Computed values

CoV [Pm-3m] (-0.5% uniaxial strain along [110]) was studied in PBEsol+DMFT, where its largest lasting moment of a d shell in the paramagnet equals 0.738 μB, its largest instantaneous moment of a d shell equals 1.955 μB and its mass enhancement of the quasiparticles equals 2.052.
O on As's site next to a vacancy of As in zinc-blende AlAs [F-43m] was studied in DFT-HSE06 (remark: the host may rearrange around O_As–v_As(+1); O_As–v_As can rearrange into a lower defect), where its net spin moment (charge +1) equals 1 μB.
Within r²SCAN+SOC, CdO [R3m] (remark: The undoped crystal's own electrons and holes change the coefficient by 10 μV/K or more up to 10¹⁹ per cm³ at 300 K, up to 10²⁰ at 600 K and up to 10²⁰ at 900 K, and the second set's often at heavier doping and lower temperature too. Those values, of which some even have their sign reversed, hang on the gap, and on giving electrons and holes the same relaxation time. r2SCAN usually makes a gap too narrow. HSE06 gives these bands a gap of 1.05 eV) is found to have a undoped conductivity over relaxation time (600 K) of 1.2 ×10¹⁸ per Ω m s and a undoped conductivity over relaxation time (900 K) of 2.7 ×10¹⁸ per Ω m s.
Within r²SCAN+D3(BJ), TiPt2Se5Te [Cm] (at 6 gigapascals) (remark: without LO-TO splitting) is found to have a highest zone-center phonon frequency of 329 cm⁻¹.
Gd3YO6 [R-3] was studied in r²SCAN, quasi-harmonic to first order, where its mean linear thermal expansion at 300 K by r2SCAN equals 6.6 10⁻⁶/K, its mean linear thermal expansion from 300 to 1000 K by r2SCAN equals 7.67 10⁻⁶/K, its mean Grüneisen parameter at 300 K by r2SCAN equals 1.27 and its thermal pressure coefficient at 300 K by r2SCAN equals 2.78 MPa/K.
Ta2WFe [Fm-3m] was studied in DFT-r2SCAN, where its reflectance (450 nm) equals 59 %, its reflectance (550 nm) equals 65 %, its reflectance (633 nm) equals 62 % and its reflectance (650 nm) equals 61 %.
Sr3MgN [Pm-3m] was studied in PET-MAD-S 1.6 (machine-learned potential), where its volume equals 30.4 Å³ per atom.
Within DFT-HSE06, HfNbO4 [I-4m2] (at 12 gigapascals) is found to have a density of states within about 0.2 eV of the Fermi level of 0.492 states/eV per atom.